crystal, symmetry, system, theory, result
AlCdIO6, P-31c, -, DFT (r2SCAN), atomic volume 11.7 A^3/atom
Sn2Zr, Cmcm, -, DFT (PBEsol), θD from the mean sound velocity 300.2 K
KBaSrYTi4O12, Imm2, -, hybrid DFT (HSE06), formation enthalpy -3.19 eV per atom
Ta2Te, P4/nmm, -, PBEsol + SOC, Drude plasma frequency in the a direction 2.8 eV; c-axis plasma frequency 1.8 eV
Mg3Zr3N, Fd-3m, -, DFT (r2SCAN), modulus of elasticity in shear 55.1 GPa; Young's modulus 139 GPa; ν 0.26; density 4.58 g/cc; bulk modulus 96.3 GPa; universal anisotropic index 0.08
SnGeO4, P2/c, -, BSE on r²SCAN, linear dichroism at the O 1s absorption edge 1.61 Mb; BSE core-exciton binding energy of the first O K-edge peak -1.7 eV
Ti2V2C3N, R-3m, "(11-20) surface, 7.4 Å film", hybrid DFT (HSE06), density of states within about 0.2 eV of the Fermi energy 0.271 states/eV per atom
LaRh4Sn6, I-42m, -, DFT (r2SCAN), modulus of elasticity in shear 54.7 GPa; Young's modulus 142 GPa; ν 0.30; density 8.83 g/cc; bulk modulus 116 GPa; universal anisotropic index 0.39